{"compound": "barium hexafluorostannate (BaSnF6)", "space_group": "#166", "method": "mBEEF", "unit-cell volume (hexagonal axes, 24 atoms) [Å³]": 373.8, "volume per atom [Å³]": 15.58}
{"compound": "Hf-Pt compound Hf3Pt", "space_group": "#63", "method": "r²SCAN", "unit-cell volume (16 atoms) [Å³]": 330.4}
{"compound": "HfZrTiSe5S", "space_group": "#8", "method": "r²SCAN+D3(BJ)", "unit cell volume (Z = 2) [Å³]": 430.3}
{"compound": "magnesium manganite (MgMn2O4)", "space_group": "#1", "method": "r²SCAN+U", "cell volume (Z = 4) [Å³]": 300.4}
{"compound": "TaSnSe2 (tantalum tin selenide)", "space_group": "#194", "method": "HISS", "volume of the conventional unit cell [Å³]": 184.9, "number of atoms in the cell": 8, "volume per atom [Å³]": 23.12}
{"compound": "L12 VPd3", "method": "RPBE", "remark": "not the ground state", "unit cell volume (Z = 1) [Å³]": 60.74}
{"compound": "Li3AgF6", "space_group": "R3", "method": "SevenNet-0 (machine-learned potential)", "unit cell volume (hexagonal axes) [Å³]": 335.2, "number of formula units Z": 3}
{"compound": "3C-silicon carbide", "method": "PET-OMAD-S (machine-learned potential)", "unit cell volume (8 atoms) [Å³]": 82.76}
{"compound": "MgZn3O4 (magnesium zinc oxide)", "space_group": "#156", "method": "GGA-PBEsol", "cell volume [Å³]": 94.40, "number of formula units Z": 1}
{"compound": "ScAl2Se3Br2", "space_group": "P-3m1", "method": "r²SCAN+D4", "unit cell volume (16 atoms) [Å³]": 429.1}
{"compound": "Ni2Ga2Ge (nickel gallium germanide)", "space_group": "#156", "method": "r²SCAN", "unit cell volume (Z = 1) [Å³]": 68.65}
{"compound": "IrRhPt10", "space_group": "C2/m", "method": "HSE", "conventional cell volume (Z = 2) [Å³]": 357.7, "volume per atom [Å³]": 14.90}
{"compound": "Lu2TiNbGe2", "space_group": "P-4m2", "method": "HSE", "cell volume V [Å³]": 120.9, "number of formula units Z": 1}
{"compound": "SrNiAl2Si (strontium nickel aluminum silicide)", "space_group": "#107", "method": "r²SCAN", "unit cell volume [Å³]": 184.9, "number of atoms in the cell": 10}
{"compound": "NaCmSe2", "space_group": "#166", "method": "r²SCAN+rVV10", "unit cell volume (hexagonal axes, 12 atoms) [Å³]": 314.2, "volume per atom [Å³]": 26.18}
{"compound": "ScLiO2 (scandium lithium oxide)", "space_group": "#194", "method": "HSE", "cell volume [Å³]": 100.0, "number of formula units Z": 2, "volume per atom [Å³]": 12.50}
{"compound": "Lu2TiO5", "space_group": "Cmcm", "method": "r²SCAN", "volume of the unit cell [Å³]": 447.0, "number of formula units Z": 4, "volume per atom [Å³]": 13.97}
{"compound": "chromium carbodiimide (Cr2(CN2)3)", "space_group": "#12", "method": "GGA-PBE", "cell volume (22 atoms) [Å³]": 249.5}
{"compound": "Sc-Pd compound ScPd", "space_group": "#221", "method": "PET-OMat (a learned potential that was trained on PBE), at its own relaxed structure and not DFT's", "unit cell volume (Z = 1) [Å³]": 36.48}
{"compound": "GeMo2O7", "space_group": "#62", "method": "r²SCAN+rVV10", "conventional cell volume [Å³]": 428.0, "number of atoms in the cell": 40}
{"compound": "Ba-Mg-Au compound BaMg6Au4", "space_group": "#187", "method": "GGA-PBEsol", "unit-cell volume [Å³]": 233.5, "number of atoms in the cell": 11}
{"compound": "Mn-Fe-Co compound MnFeCo6", "space_group": "#123", "method": "PET-OMat-S (machine-learned potential)", "conventional cell volume [Å³]": 87.69, "number of atoms in the cell": 8}
{"compound": "Ba2N", "space_group": "R-3m", "method": "PET-MAD-S 1.6 (machine-learned potential)", "volume of the conventional unit cell (hexagonal axes, Z = 3) [Å³]": 307.2}
{"compound": "Ru5Si3 (ruthenium silicide)", "space_group": "#55", "method": "PET-OMat-S (machine-learned potential)", "volume of the unit cell [Å³]": 210.3, "number of atoms in the cell": 16, "volume per atom [Å³]": 13.14}
{"compound": "Mg2SnSe4 (magnesium tin selenide)", "space_group": "#227", "method": "GGA-PBEsol", "unit cell volume [Å³]": 1375, "number of atoms in the cell": 56, "volume per atom [Å³]": 24.56}
{"compound": "wurtzite GaN", "space_group": "P63mc", "method": "GGA-PBEsol", "cell volume V [Å³]": 45.48, "number of formula units Z": 2}
{"compound": "SrAl2As2 (strontium aluminum arsenide)", "space_group": "#166", "method": "r²SCAN", "volume of the unit cell (hexagonal axes, Z = 3) [Å³]": 371.8}
{"compound": "Li3AgO2 (lithium silver oxide)", "space_group": "#45", "method": "r²SCAN", "unit-cell volume [Å³]": 253.0, "number of formula units Z": 4, "volume per atom [Å³]": 10.54}
{"compound": "LuSc2InN (lutetium scandium indium nitride)", "space_group": "#123", "method": "WC", "conventional cell volume (Z = 1) [Å³]": 90.51}
{"compound": "Zr2AlN3 (zirconium aluminum nitride)", "space_group": "#71", "method": "HSE", "unit cell volume [Å³]": 130.1, "number of formula units Z": 2}
{"compound": "Y-Sc-Zn-Al compound Y2ScZn6Al6", "space_group": "#69", "method": "r²SCAN", "unit cell volume [Å³]": 1067, "number of formula units Z": 4, "volume per atom [Å³]": 17.78}
{"compound": "Ca-Ag-Au compound CaAg3Au2", "space_group": "#44", "method": "HISS+SOC", "cell volume V (12 atoms) [Å³]": 241.3}